[r2SCAN + SOC] FeRh2Cu (P4/mmm): m_orb(Cu) for M ∥ c = 0.004 μ_B
[r2SCAN with HSE06 band edges] olivine-type Mg2GeSe4, native selenium interstitial (remark: further charges may be stable): ZPL position for electron capture by a center of charge +1 = 1.86 eV, lattice reorganization energy λ (e⁻ capture, initial q = +1) = 0.68 eV, photoluminescence peak energy for radiative recombination of a conduction-band electron with the defect in charge state +1 = 1.18 eV, 300 K emission peak width (FWHM) for capture of a CBM electron by the +1 charge state = 0.45 eV
[HSE06] Ca2Hf7O16 (R-3), native oxygen interstitial: E(+2/+1) - E_VBM = 0.50 eV, E_CBM - E(+2/+1) = 5.47 eV, E(+1/0) - E_VBM = 0.79 eV, E_CBM - E(+1/0) = 5.19 eV, E(0/-2) - E_VBM = 1.82 eV, E_CBM - E(0/-2) = 4.15 eV
[r2SCAN] SmOCl (P4/nmm), (001) surface, ending in Cl over Sm, from the bulk band edges (remark: 4f levels left out): VBM depth below vacuum = 7.63 eV
[r2SCAN with HSE06 band edges] crystalline TaYN2/amorphous ZrO2, with 7 interfacial O atoms per nm² (remark: a learned potential made the glass; doubtful): hole injection barrier = 3.954 eV
[r2SCAN] BaPd4Si2 (P42/mnm): Pd quadrupolar coupling constant C_Q (absolute value) = 64.3 MHz, highest Pd NQR frequency = 18.0 MHz, principal EFG component V_zz at the Si site = 1.68 ×10²¹ V/m², (V_xx − V_yy)/V_zz at the Si site = 0.53
[PBEsol] La6MnZnN2 (I4/mmm): lowest Γ-point phonon frequency excluding acoustic modes (imaginary reported as negative) = 39.59 cm⁻¹
[r2SCAN] Ga6PAs3Sb2 (P3m1): lowest Γ-point phonon frequency excluding acoustic modes (imaginary reported as negative) = 34.97 cm⁻¹, mean κ_lat (T = 300 K) = 20.83 W m⁻¹ K⁻¹, κ_ph(300 K) perpendicular to the c axis = 24.30 W m⁻¹ K⁻¹, isotropic average of the lattice thermal conductivity tensor at 300 K in the absence of isotopic disorder = 21.29 W m⁻¹ K⁻¹